DFT results

trigonal Y3PdIn2 (space group P-3m1) by r2SCAN+SOC -> unit cell volume (6 atoms) 149.8 Å³, volume per atom 24.97 Å³
tetragonal Ge2W (space group I4/mmm) by r²SCAN -> unit cell volume 90.34 Å³, number of atoms in the cell 6
monoclinic Ca2Si3O8 (space group C2/m) by TM -> unit cell volume 272.4 Å³, number of formula units Z 2, volume per atom 10.48 Å³
triclinic Zn3Al (space group P-1) by r²SCAN -> unit cell volume 59.66 Å³, number of formula units Z 1
tetragonal Zr8V (space group I4/mmm) by GGA-PBEsol (remark: not the ground state; doubtful) -> unit cell volume (Z = 2) 378.4 Å³, volume per atom 21.02 Å³
Be6Hg2Mg3ZnTe12 (space group Cm) by GGA-PBEsol -> unit cell volume 1301 Å³, number of atoms in the cell 48
trigonal Ba3Mg2Cu2As4 (space group P-3m1) by GGA-PBEsol -> unit cell volume 275.9 Å³, number of formula units Z 1
tetragonal YMn2PbSi (space group I4mm) by GGA-PBEsol (remark: not the ground state) -> unit cell volume 179.7 Å³, number of formula units Z 2
trigonal Ga4TeSe2S (space group P3m1) by PBE+D3(BJ) -> unit cell volume 200.4 Å³, number of formula units Z 1, volume per atom 25.05 Å³
Ni3Sn (space group Fm-3m) by LAK -> unit cell volume 211.6 Å³, number of formula units Z 4
cubic Tl2HfBr6 (thallium hafnium bromide) (space group Fm-3m) by GGA-PBE -> unit cell volume (36 atoms) 1248 Å³
hexagonal NbC (niobium(IV) carbide) (space group P63/mmc) by r²SCAN -> unit cell volume 89.68 Å³, number of atoms in the cell 8